First-principles data

Compound & Symmetry & Theory & Birefringence in HSE06 & Refractive index in HSE06 & experiment \\
\hline
SnO & P31c & HSE06, on the structure from r2SCAN+rVV10, of the electrons alone, at long wavelengths & 0.021 & 2.463 & SnO (P4/nmm): refractive index = 2.78 (at 589 nm) \\